manganese aluminum (Cmcm, #63) by HSE06 hybrid DFT → lowest optical phonon at the zone centre (negative if imaginary) 90.82 cm⁻¹
La4Bi2Te (I-42d) by r2SCAN+rVV10 → shear modulus 28 GPa, Young's modulus 72 GPa
Pb$_3$CdSe$_4$ (R-3m, #166) by r2SCAN+rVV10 → distance to the next valence band 1.04 eV
Cr$_6$FeRh$_5$ (Immm, #71) by r2SCAN meta-GGA → formation energy -0.1 eV/atom
CuAsS$_2$ (R-3, #148) by r2SCAN shifted to the HSE06 gap → calculated onset above band gap 0.25 eV, onset of direct absorption at 10 per μm 2.73 eV, direct absorption at 589 nm 1.8 per μm, efficiency of an ideal solar cell 0.5 μm thick by direct absorption 17.7 %
Ba$_5$SrPt$_4$ (C2/m, #12) by r2SCAN meta-GGA → mean Bader basin volume (Ba) 39.6 Å³, mean Bader basin volume (Sr) 20.1 Å³, mean Bader basin volume (Pt) 42.1 Å³
In$_2$Al$_3$As$_5$ (I-4m2, #119) by DFT (PBEsol) → lowest optical phonon at the zone centre (negative if imaginary) 46.70 cm⁻¹
copper interstitial at the interface between CoSi$_2$(001) and Si(001), sevenfold structure, areal density 1.69 × 10¹⁴ cm⁻² by r2SCAN meta-GGA (remark: another sort of site lies lower; the contact is strongly strained; a lone dopant may differ; an idealized interface; this method failed its lab check) → segregation energy (from the interior of Si) -1.83 eV, segregation energy (from the interior of CoSi2) -1.28 eV, partition energy (inside CoSi2 less inside Si) -0.54 eV
ZrSiO4 (Pnc2), on the lattice of TiSiO4 by PBEsol+U → calculated band gap 4.1 eV [experiment: unstrained ZrSiO4 (phase not stated): band gap = 6.5 eV]
Mg14MnFeO16 (P4/mmm) by r2SCAN+U shifted to the HSE06 gap → refractive index at 589 nm (across c) 1.77, refractive index at 589 nm (along c) 1.79
zinc-blende GaP (F-43m), Si on Ga's site next to a vacancy of Ga by HSE06 hybrid DFT (remark: Si_Ga–v_Ga can rearrange into a lower defect) → net spin moment (charge -1) 1 μB, net spin moment (charge -2) 0 μB
Sr$_2$Pt$_4$SnSi$_3$ (P-4m2, #115) by r2SCAN meta-GGA → mean Bader charge (Sr) 1.42 e, mean Bader charge (Pt) -1.36 e, mean Bader charge (Sn) 0.64 e, mean Bader charge (Si) 0.66 e